First-principles data

* CrRuF7 [P21/m]: r²SCAN+U magnetic moment 0.00 μB/formula unit
* MnCoGe [Pnma]: hybrid DFT (HSE06) magnetic moment 4.03 μB/formula unit
* Ta3Co8Al [R3m]: PW91 (remark: doubtful: the result may have an error that comes from the set-up or the analysis; another spin order may be lower) total magnetic moment per formula unit 1.86 μB
* MgIn2SnO6 [R3]: DFT (r2SCAN) net magnetic moment 0.00 μB per formula unit
* Mo2IrCo5 [Amm2]: DFT (r2SCAN) (remark: other calculations of this phase find no net moment) total spin moment 3.80 μB per formula unit
* FeCoB [Fmmm]: DFT-PBE net magnetic moment 2.92 μB per formula unit
* bismuth oxytelluride (Bi2O2Te) [I4/mmm]: r²SCAN+rVV10 magnetic moment 0.00 μB/formula unit
* NaIn2PS2 [I-4m2]: DFT (r2SCAN) net magnetic moment 0.00 μB/formula unit
* Eu2SiSe4 [P21]: DFT (r2SCAN) (remark: the magnetic order is undecided) net magnetisation 14.0 μB per formula unit
* Ti5Sn2H8 [Cmmm]: DFT (r2SCAN) net moment 0.00 μB/formula unit
* Rb3(CO3)F [R-3c]: DFT (r2SCAN) total magnetic moment 0.00 μB/formula unit
* Nb15WC16 [Im-3m]: DFT (r2SCAN) magnetic moment 0.00 μB per formula unit
* MnFeAl [P4/nmm]: DFT-PBEsol (remark: other calculations of this phase find no net moment) total spin moment 1.77 μB/formula unit
* Y5Si4 [P21/c]: DFT (r2SCAN) total spin moment per formula unit 1.23 μB
* Ba3Tb8C4Cl14 [P-3]: r²SCAN+rVV10 (remark: 4f moments left out) total magnetic moment 0.00 μB per formula unit
* Pb31SnSe32 [Pm-3m]: r²SCAN+rVV10 magnetic moment 0.00 μB/formula unit
* NbFeB [Pnma]: DFT (r2SCAN) net moment 1.94 μB/formula unit
* Na2AgSb [Cmcm]: DFT (r2SCAN) magnetic moment 0.00 μB per formula unit
* Cd2Fe(BF4)2F6 [P-1]: HSEsol (remark: the magnetic order is undecided) magnetic moment 4.00 μB per formula unit
* magnesium hydroxyfluoride (Mg(OH)F) [Pmn21]: DFT (r2SCAN) magnetic moment per formula unit 0.00 μB
* Hf4TiCrN6 [Cmmm]: DFT-PBE (remark: another spin order may be lower) total magnetization per formula unit 2.91 Bohr magnetons
* WVS4 [P-6m2]: optB88-vdW (remark: another spin order may be lower) net magnetic moment 0.57 μB/formula unit
* K5Li3Ti8O8(AsO4)8 [P1]: r²SCANh net moment per formula unit 0.00 μB
* V7Ir [Im-3m]: DFT (r2SCAN) net moment per formula unit 0.00 μB